Calculated properties

r2SCAN run on Nb2Ru5ZnB2 in P4/mbm finished: mean interband ε2 from 800 to 2500 nm = 24
r2SCAN run on Ni3Cu in Imm2 finished: mean interband ε2 from 800 to 2500 nm = 44
r2SCAN run on Ti2GaC in R-3m finished: mean interband ε2 from 800 to 2500 nm = 25
r2SCAN run on Ag2Au7Ga2 in Immm finished: mean interband ε2 from 800 to 2500 nm = 58
r2SCAN+rVV10 run on PdAsSe3 in P21/m finished: mean interband ε2 from 800 to 2500 nm = 27
r2SCAN run on DyNiSi2 in Cmcm finished: mean interband ε2 from 800 to 2500 nm = 20
r2SCAN run on HfFe2Al10 in Cmcm finished: mean interband ε2 from 800 to 2500 nm = 44
r2SCAN run on HfZr2NiIr2Al3 in Amm2 finished: mean interband ε2 from 800 to 2500 nm = 31
r2SCAN run on HfZr2InB in P4/mmm finished: mean interband ε2 from 800 to 2500 nm = 5.7
r2SCAN run on LiPd2Sn2 in P-3m1 finished: mean interband ε2 from 800 to 2500 nm = 9.7
r2SCAN run on ZrNiRhPt in Pmmm finished: mean interband ε2 from 800 to 2500 nm = 20
r2SCAN run on CaPd12 in P6/mmm finished: mean interband ε2 from 800 to 2500 nm = 43